When ordered MgSn₀.₅Ge₀.₅P₂ (space group I4̄) is calculated with DFT-r2SCAN, the hole Fröhlich coupling constant is 0.336, the binding energy of the hole polaron is 16 meV and the average energy of the polar longitudinal-optic modes is 46 meV.
When Cu₃NbSe₂Te₂ (space group Cmm2) is calculated with r2SCAN+rVV10 and r2SCAN, the hole Fröhlich coupling constant is 0.073, the binding energy of the hole polaron is 1.8 meV, the polaronic hole mass is 0.45 m_0 and the average energy of the polar longitudinal-optic modes is 24 meV.
When Sc2S3 (space group P-1) is calculated with DFT-r2SCAN, the hole Fröhlich coupling constant is 1.32, the binding energy of the hole polaron is 62 meV, the polaronic hole mass is 0.86 m_0 and the average energy of the polar longitudinal-optic modes is 46 meV.
We ran DFT-r2SCAN on Cl₂FTb (space group C2/c) and found that its hole Fröhlich coupling constant is 6.62 and its average energy of the polar longitudinal-optic modes is 34 meV.
When O₆TaTiY (space group P2₁/c) is calculated with DFT-r2SCAN, the hole Fröhlich coupling constant is 3.51, the binding energy of the hole polaron is 291 meV and the average energy of the polar longitudinal-optic modes is 79 meV.
We ran r2SCAN+rVV10 and r2SCAN on Ag₂BaGeS₂Se₂ (space group C2) and found that its hole Fröhlich coupling constant is 1.35, its binding energy of the hole polaron is 25 meV, its polaronic hole mass is 0.55 m_0 and its average energy of the polar longitudinal-optic modes is 18 meV.